Q: What does DFT (r2SCAN) give for Mn2B3 [Cmcm]?
A: The unit cell volume is 163.2 Å³ and the number of atoms in the cell is 20.

Task: estimate the PET-MAD-S 1.6 (machine-learned potential) result for D023-ZrGa3.
Answer: unit cell volume 273.4 Å³ and number of atoms in the cell 16

Task: estimate the DFT-PBEsol result for C1 Si1 [C2/m, monoclinic].
Answer: unit cell volume 171.8 Å³ and number of formula units Z 8

Task: estimate the DFT-PBE result for cobalt nickel silicide (Co2NiSi6) [Immm, orthorhombic].
Answer: unit cell volume (18 atoms) 232.8 Å³

Q: What does rev-vdW-DF2 give for PtHg2 intermetallic [P4/mmm, tetragonal]?
A: The unit cell volume is 67.59 Å³ and the number of formula units Z is 1.

Task: estimate the hybrid DFT (HSE06) result for Pd7PtIn4 [P-1].
Answer: unit cell volume 198.9 Å³ and number of atoms in the cell 12

Task: estimate the DFT (r2SCAN) result for tantalum niobium gold carbide (Ta7Nb2Au4C6) [P2/m, monoclinic].
Answer: unit cell volume (Z = 2) 528.6 Å³ and volume per atom 13.91 Å³

Q: What does MACE-MPA-0 (machine-learned potential) give for ordered Cd0.25Zn0.75O [P3m1, trigonal]?
A: The unit cell volume is 107.7 Å³, the number of atoms in the cell is 8 and the volume per atom is 13.46 Å³.

Task: estimate the DFT-PBEsol result for niobium tantalum vanadium carbide (NbTa2VC3) [R3m, rhombohedral].
Answer: unit cell volume (hexagonal axes) 242.3 Å³ and number of formula units Z 3

Task: estimate the r2SCAN+rVV10 result for Ba8RhPd2 intermetallic [C2/m, monoclinic].
Answer: unit cell volume 1042 Å³ and number of atoms in the cell 22

Q: What does PET-OMat-S (machine-learned potential) give for HfTaNbC3 [P3m1]?
A: The unit cell volume is 70.13 Å³ and the number of formula units Z is 1.

Task: estimate the r2SCAN+rVV10 result for B1 Cl1 F8 [Amm2, orthorhombic].
Answer: unit cell volume (Z = 2) 236.6 Å³

Q: What does DFT (r2SCAN) give for thulium molybdenum silicide (Tm2Mo3Si4) [P21/c, monoclinic]?
A: The unit cell volume is 294.5 Å³ and the number of formula units Z is 2.

Task: estimate the TM result for Be2 Bi3 Sb1 Si2 [C2, monoclinic].
Answer: unit cell volume 414.3 Å³ and number of atoms in the cell 16

Q: What does DFT (r2SCAN) give for Ge7 Te8 [Fm-3m, cubic]?
A: The unit cell volume is 1627 Å³ and the number of atoms in the cell is 60.

Q: What does DFT (LDA) give for Eu1 Li1 P1 Se4 [Ama2, orthorhombic]?
A: The unit cell volume (28 atoms) is 647.6 Å³.

Q: What does DFT (r2SCAN) give for NiPdSn8 intermetallic [C222, orthorhombic]?
A: The unit cell volume is 469.4 Å³ and the number of formula units Z is 2.

Q: What does DFT (r2SCAN) give for sodium lanthanum titanium oxide (NaLaTi2O6) [I-42m, tetragonal]?
A: The unit cell volume (Z = 2) is 230.6 Å³.

Task: estimate the DFT (r2SCAN) result for Am1 Bi2 Br1 O4 [P4/mmm, tetragonal].
Answer: unit cell volume 144.0 Å³ and number of formula units Z 1

Task: estimate the DFT (r2SCAN) result for cadmium arsenide (CdAs2) [I4122, tetragonal].
Answer: unit cell volume 304.1 Å³, number of atoms in the cell 12 and volume per atom 25.34 Å³

Q: What does vdW-DF-cx give for potassium telluride (K2Te) [Fm-3m, cubic]?
A: The unit cell volume (Z = 4) is 543.6 Å³.

Task: estimate the r2SCAN+U result for strontium cobalt oxide (Sr4Co2O7) [C2/m, monoclinic].
Answer: unit cell volume 359.1 Å³ and number of atoms in the cell 26

Task: estimate the r2SCAN+SOC result for MnIr intermetallic [Pmma, orthorhombic] (remark: not the ground state; doubtful).
Answer: unit cell volume 49.33 Å³ and number of atoms in the cell 4

Task: estimate the hybrid DFT (HSE06) result for Ag1 Au1 Se4 Si1 Zn1 [I-4, tetragonal].
Answer: unit cell volume 387.5 Å³, number of atoms in the cell 16 and volume per atom 24.22 Å³

Task: estimate the DFT (r2SCAN) result for Ge3 O1 Y5 [P63/mcm, hexagonal].
Answer: unit cell volume 387.2 Å³ and number of atoms in the cell 18

Task: estimate the DFT-PBE result for LiMg [P-6m2].
Answer: unit cell volume (2 atoms) 42.51 Å³ and volume per atom 21.26 Å³

Q: What does DFT (r2SCAN) give for Gd3PdAg2Al3 intermetallic [P-62m, hexagonal]?
A: The unit cell volume (9 atoms) is 190.9 Å³.

Q: What does SevenNet-l3i5 (machine-learned potential) give for Y3Pd2Ga intermetallic [P4/mmm, tetragonal]?
A: The unit cell volume is 133.8 Å³ and the number of atoms in the cell is 6.

Q: What does MACE-MPA-0 (machine-learned potential) give for Sn2CSi5 [Cmm2]?
A: The unit cell volume is 331.9 Å³ and the number of atoms in the cell is 16.

Task: estimate the DFT (r2SCAN) result for F4 Lu2 O1 [P42/m, tetragonal].
Answer: unit cell volume 185.9 Å³ and number of atoms in the cell 14

Q: What does vdW-DF give for white tin (Sn)?
A: The unit cell volume (4 atoms) is 125.1 Å³.

Q: What does r2SCAN+U give for sodium lithium iron oxide (NaLiFeO3) [Fdd2, orthorhombic]?
A: The unit cell volume (96 atoms) is 927.4 Å³.